{"formula": "Sn3O4", "sg": "Pbam", "case": "electrons", "xc": "HSE06 with spin–orbit coupling", "S (600 K, doping 1e+18 cm⁻³) [uV/K]": -685, "S (600 K, doping 1e+19 cm⁻³) [uV/K]": -487, "S (600 K, doping 1e+20 cm⁻³) [uV/K]": -289, "S (600 K, doping 1e+21 cm⁻³) [uV/K]": -100}
{"formula": "Ag₂MgSiSe₄", "sg": "I4̄2m, #121", "case": "n-type carriers", "xc": "HSE06 with spin–orbit coupling", "S (600 K, doping 1e+18 cm⁻³) [uV/K]": -366, "S (600 K, doping 1e+19 cm⁻³) [uV/K]": -180, "S (600 K, doping 1e+20 cm⁻³) [uV/K]": -56}
{"formula": "Ag₆SeSF₂", "sg": "P1, #1", "case": "n-type carriers", "xc": "HSE06 with spin–orbit coupling", "S (600 K, doping 1e+18 cm⁻³) [uV/K]": -478, "S (600 K, doping 1e+19 cm⁻³) [uV/K]": -283, "S (600 K, doping 1e+20 cm⁻³) [uV/K]": -122}
{"formula": "orthorhombic PdS₂", "sg": "Pbca, #61", "case": "n-type carriers", "xc": "r²SCAN with spin–orbit coupling", "remark": "The undoped crystal's own electrons and holes change the coefficient by 10 μV/K or more up to 10¹⁹ per cm³ at 300 K, up to 10²⁰ at 600 K and up to 10²⁰ at 900 K, and the second set's often at heavier doping and lower temperature too. Those values hang on the gap, and on giving electrons and holes the same relaxation time. r2SCAN usually makes a gap too narrow. HSE06 gives these bands a gap of 0.86 eV", "S (600 K, doping 1e+18 cm⁻³) [uV/K]": -35, "S (600 K, doping 1e+19 cm⁻³) [uV/K]": -54, "S (600 K, doping 1e+20 cm⁻³) [uV/K]": -172, "S (600 K, doping 1e+21 cm⁻³) [uV/K]": -117}
{"formula": "SrSi₆N₈", "sg": "Imm2, #44", "case": "holes", "xc": "HSE06 with spin–orbit coupling", "S (600 K, doping 1e+18 cm⁻³) [uV/K]": 759, "S (600 K, doping 1e+19 cm⁻³) [uV/K]": 561, "S (600 K, doping 1e+20 cm⁻³) [uV/K]": 364, "S (600 K, doping 1e+21 cm⁻³) [uV/K]": 170}
{"formula": "Ba₅Sb₂O₂", "sg": "P4/mmm, #123", "case": "n-type carriers", "xc": "HSE06 with spin–orbit coupling", "S (600 K, doping 1e+18 cm⁻³) [uV/K]": -436, "S (600 K, doping 1e+19 cm⁻³) [uV/K]": -246, "S (600 K, doping 1e+20 cm⁻³) [uV/K]": -95}
{"formula": "BaYAgTe₃", "sg": "Cmcm, #63", "case": "holes", "xc": "r²SCAN with spin–orbit coupling", "remark": "The undoped crystal's own electrons and holes change the coefficient by 10 μV/K or more up to 10¹⁸ per cm³ at 900 K, and the second set's often at heavier doping and lower temperature too. Those values hang on the gap, and on giving electrons and holes the same relaxation time. r2SCAN usually makes a gap too narrow. HSE06 gives these bands a gap of 1.09 eV", "S (600 K, doping 1e+18 cm⁻³) [uV/K]": 495, "S (600 K, doping 1e+19 cm⁻³) [uV/K]": 304, "S (600 K, doping 1e+20 cm⁻³) [uV/K]": 151, "S (600 K, doping 1e+21 cm⁻³) [uV/K]": 44}
{"formula": "ordered Ba₀.₂Sr₀.₈Te", "sg": "I4/mmm, #139", "case": "holes", "xc": "r²SCAN with spin–orbit coupling", "S (600 K, doping 1e+18 cm⁻³) [uV/K]": 562, "S (600 K, doping 1e+19 cm⁻³) [uV/K]": 365, "S (600 K, doping 1e+20 cm⁻³) [uV/K]": 180, "S (600 K, doping 1e+21 cm⁻³) [uV/K]": 56}
{"formula": "Sr₃SiO", "sg": "Imma, #74", "case": "n-type carriers", "xc": "HSE06 with spin–orbit coupling", "S (600 K, doping 1e+18 cm⁻³) [uV/K]": -463, "S (600 K, doping 1e+19 cm⁻³) [uV/K]": -276, "S (600 K, doping 1e+20 cm⁻³) [uV/K]": -115}
{"formula": "BaSrMg2F8", "sg": "I-4", "case": "electrons", "xc": "HSE06 with spin–orbit coupling", "S (600 K, doping 1e+18 cm⁻³) [uV/K]": -501, "S (600 K, doping 1e+19 cm⁻³) [uV/K]": -305, "S (600 K, doping 1e+20 cm⁻³) [uV/K]": -129}
{"formula": "CaB₂O₄", "sg": "Pbcn, #60", "case": "n-type carriers", "xc": "HSE06 with spin–orbit coupling", "S (600 K, doping 1e+18 cm⁻³) [uV/K]": -504, "S (600 K, doping 1e+19 cm⁻³) [uV/K]": -308, "S (600 K, doping 1e+20 cm⁻³) [uV/K]": -132}
{"formula": "MgS₂", "sg": "Pa3̄, #205", "case": "n-type carriers", "xc": "HSE06 with spin–orbit coupling", "S (600 K, doping 1e+18 cm⁻³) [uV/K]": -734, "S (600 K, doping 1e+19 cm⁻³) [uV/K]": -536, "S (600 K, doping 1e+20 cm⁻³) [uV/K]": -340, "S (600 K, doping 1e+21 cm⁻³) [uV/K]": -156}
{"formula": "Sr₃MgPtO₆", "sg": "R3̄c, #167", "case": "n-type carriers", "xc": "HSE06 with spin–orbit coupling", "remark": "The electrons are so heavy that they may hop rather than move in bands, which the calculation assumes", "S (600 K, doping 1e+18 cm⁻³) [uV/K]": -853, "S (600 K, doping 1e+19 cm⁻³) [uV/K]": -654, "S (600 K, doping 1e+20 cm⁻³) [uV/K]": -456, "S (600 K, doping 1e+21 cm⁻³) [uV/K]": -260}
{"formula": "ordered Mg₀.₅Cd₀.₅Te", "sg": "R3m, #160", "case": "n-type carriers", "xc": "r²SCAN with spin–orbit coupling", "S (600 K, doping 1e+18 cm⁻³) [uV/K]": -339, "S (600 K, doping 1e+19 cm⁻³) [uV/K]": -158, "S (600 K, doping 1e+20 cm⁻³) [uV/K]": -50}
{"formula": "Ba₂NiPtO₆", "sg": "P3̄m1, #164", "case": "holes", "xc": "HSE06 with spin–orbit coupling", "S (600 K, doping 1e+18 cm⁻³) [uV/K]": 786, "S (600 K, doping 1e+19 cm⁻³) [uV/K]": 588, "S (600 K, doping 1e+20 cm⁻³) [uV/K]": 389, "S (600 K, doping 1e+21 cm⁻³) [uV/K]": 189}
{"formula": "LiBF₄", "sg": "P3₁21, #152", "case": "n-type carriers", "xc": "r²SCAN with spin–orbit coupling", "S (600 K, doping 1e+18 cm⁻³) [uV/K]": -539, "S (600 K, doping 1e+19 cm⁻³) [uV/K]": -343, "S (600 K, doping 1e+20 cm⁻³) [uV/K]": -160, "S (600 K, doping 1e+21 cm⁻³) [uV/K]": -42}